Computed values

formula, symmetry, system, method, result
LiCuMoO4, "I-4, #82", -, the Bethe-Salpeter equation (on r2SCAN's bands), binding energy of the lowest singlet exciton by the Bethe-Salpeter equation 0.680 eV; height of the first bright exciton above the lowest singlet 0.000 meV; total oscillator strength of the first bright exciton 1.18 per nm³; height of the lowest singlet exciton above the lowest triplet 111.7 meV
wurtzite-stannite Cu2HgSiS4, -, -, r2SCAN+rVV10, volume 19 Å³ per atom
TiNiSi, "F-43m, #216", -, PBEsol, lowest optical phonon at the zone centre (negative if imaginary) 305.5 cm⁻¹; birefringence (extraordinary less ordinary index) 0.000
CaBe2P2, "P-3m1, #164", on the lattice of CaBe2As2, PBEsol, mean distance to the nearest neighbour 2.401 Å; mean distance from the P site to its 4 nearest neighbours 2.298 Å
rock-salt rubidium iodide, "Fm-3m, #225", at 1 GPa, PBE, hole mass (harmonic mean over directions) 0.977 m_e
Ba2VSeS4, P-1, -, r2SCAN+rVV10, calculated band gap 1.3 eV
La3MgGa3Si2O14, "P321, #150", -, PBEsol, volume 13 Å³ per atom
Mo2NbCN2, "I4mm, #107", -, PBEsol, "resistivity times mean free path, ρλ (along c) 41.88 10⁻¹⁶ Ω m²"